DFT results

Calculations on Sn5C2Ge3 (R3m) with PET-OMAD-S (machine-learned potential) yield a conventional cell volume (hexagonal axes) of 689.7 Å³, a number of formula units Z of 3 and a volume per atom of 22.99 Å³.
With SevenNet-0 (machine-learned potential), we obtain for Ba<sub>2</sub>AlAsO<sub>6</sub> (#225) a unit cell volume (Z = 4) of 498.1 Å³ and a volume per atom of 12.45 Å³.
Calculations on YNbF6 (R-3m) with DFT-r2SCAN yield a cell volume (hexagonal axes, Z = 18) of 2388 Å³.
Calculations on Ta<sub>2</sub>Zn<sub>3</sub>Al<sub>14</sub>Si (#12) with DFT-r2SCAN yield a cell volume V (Z = 2) of 627.6 Å³.